According to r2SCAN meta-GGA, CsSc(HPO4)2 [P2_1/c] has an electrons per atom (filled shells, P 3p) of 1.1, a band centre from the valence band top (filled shells, P 3p) of -4.99 eV, an electrons per atom (filled shells, O 2p) of 5.0 and a band centre from the valence band top (filled shells, O 2p) of -2.74 eV. At the HSE06 hybrid DFT level, NpAlGa intermetallic [P6/mmm] (ordered P6/mmm structure with 40% unlike-atom pairs) shows a calculated band gap of 0.0 eV. At the PET-OMAD-S (machine-learned potential) level, a (110) slab of YSc4 intermetallic [I4/m] (10.4 Å thick layer) shows a surface energy of 1.3 J/m². According to r²SCAN+rVV10, tetragonal NaMgAs(001) deposited on rhombohedral GST124(0001) has a work of separation of 0.32 J/m² and a shortest distance across of 3.14 Å. At the r2SCAN meta-GGA level, W3MoSe2S6 [P-6m2] shows a powder d of 6.59 pm/V, a largest d with pump and harmonic polarised alike of 9.55 pm/V and a Miller ratio of 0.006 pm/V. At the SevenNet-l3i5 (machine-learned potential) level, YNaOS [R-3m] (on the lattice of YAgOS) (remark: without LO-TO splitting) shows a highest zone-center phonon of 541 cm⁻¹. At the r2SCAN meta-GGA level, yttrium vanadium ruthenium silicide (Y2VRu5Si2) [P4/mbm] shows a states at the Fermi level per eV per atom of its element (Y 4d) of 0.19, a states at the Fermi level per eV per atom of its element (V 3d) of 0.29, a states at the Fermi level per eV per atom of its element (Ru 4d) of 0.31 and a states at the Fermi level per eV per atom of its element (Si 3p) of 0.18. At the r²SCAN+rVV10 level, C5H9BCl3CuNO3 [Cc] shows a mean Bader basin volume (Cl) of 28.9 Å³.